Computed values

Crystal	Symmetry	Method	Result
ScNbC₂	R3̄m, rhombohedral	PET-OMAD-S (machine-learned potential)	volume of the unit cell (hexagonal axes, 12 atoms) 137.9 Å³; volume per atom 11.49 Å³
Ta₂SnSe₄	Imm2, orthorhombic	SevenNet-l3i5 (machine-learned potential)	volume of the unit cell 342.3 Å³; number of atoms in the cell 14